Computed values

tetragonal silver indium gallium telluride (Ag2InGaTe4) (I-4, No. 82); r2SCAN+rVV10; volume of the unit cell 508.3 Å³; number of formula units Z 2
Rb2NaCeF6 (Fm-3m); r2SCAN+U; cell volume V (40 atoms) 740.8 Å³
triclinic C28H20Cl6FeN4 (P-1, No. 2); r2SCAN+rVV10; cell volume V 658.4 Å³; number of formula units Z 1
trigonal InAl3NAs3 (P3m1, No. 156); r2SCAN; volume of the conventional unit cell (Z = 1) 167.0 Å³; volume per atom 20.87 Å³
ScCd2SbO6 (Fm-3m); PBEsol; volume of the conventional unit cell (40 atoms) 500.2 Å³
monoclinic silver cadmium sulfide (Ag2CdS2) (P2_1/c, No. 14); SOGGA; cell volume V (10 atoms) 191.5 Å³; volume per atom 19.15 Å³
rhombohedral Sc2V6Ru16ZnGe3Sb4 (R-3m, No. 166); r2SCAN; cell volume (hexagonal axes, 96 atoms) 1385 Å³
triclinic FeW4(N2)2(N3)22Br (P1, No. 1); r2SCAN+rVV10; unit cell volume 1113 Å³; number of atoms in the cell 76; volume per atom 14.65 Å³
matlockite-type BaFI (P4/nmm); PBEsol; cell volume 168.0 Å³; number of formula units Z 2; volume per atom 28.00 Å³
tetragonal strontium copper tungsten oxide (Sr2CuWO6) (I4/m, No. 87); LDA; volume of the unit cell (20 atoms) 238.5 Å³
monoclinic Ni(NH3)2C2O4 (C2/m, No. 12); r2SCAN+rVV10; cell volume V (Z = 2) 270.0 Å³
trigonal RbKGeF6 (P312, No. 149); r2SCAN; unit-cell volume (Z = 1) 170.1 Å³